Formula; Symmetry; Case; Method; Remark; Result
CsNa₈B₂₁O₃₆; I-4, no. 82; Gd replacing Na, 8g (0.17, 0.21, 0.26); r2SCAN with HSE06 band edges; further charges may be stable; "E_ZPL (hole capture, initial charge +1) 5.13 eV; lattice relaxation energy for hole capture by the +1 charge state 1.11 eV; average phonon energy for hole capture in charge state +1 73 meV; classical hole capture barrier (q = +1) 3.64 eV; photoluminescence peak energy for radiative recombination of a valence-band hole with the defect in charge state +1 4.02 eV; full width at half maximum of the emission band at room temperature for hole capture at charge +1 0.71 eV"
MgICl; P2₁/m, no. 11; -; r2SCAN+rVV10; -; conduction-band effective mass 0.37 m_0
Ba₄As₂O; Cmce, no. 64; -; r2SCAN+rVV10 shifted to the HSE06 gap; -; "theoretical energy difference ΔE (absorption onset minus band gap) 0.06 eV; direct optical absorption onset E_onset at 10 μm⁻¹ 2.21 eV; direct absorption coefficient at 589 nm 8.1 per μm; ideal solar cell efficiency η (thickness L = 0.5 μm, direct absorption) 30.9 %"
TaNi₂Ir; P4/mmm, no. 123; -; DFT-r2SCAN; -; "real part of the relative permittivity at 633 nm 19; imaginary part of the dielectric function at 633 nm 53"
ScHfNi₄Al₂; P-6m2, no. 187; -; DFT-PBEsol; -; lowest zone-center optical phonon frequency (negative if imaginary) 117.0 cm-1
Ce₂O₂(CN₂); P6₃/mmc, no. 194; -; DFT-r2SCAN; -; magnetic moment per atom 0.0 μB per atom
Ti2VO4; Imma; -; DFT-r2SCAN; -; "rigidity modulus 57 GPa; tensile modulus 155 GPa"
ScAgSe2; C2/m; -; DFT-r2SCAN; -; E_f -1.3 eV atom⁻¹